DFT results

r²SCAN gives Cu2SiS3 (Cmc2_1) a longest distance from Cu to its first shell of neighbours of 2.307 Å.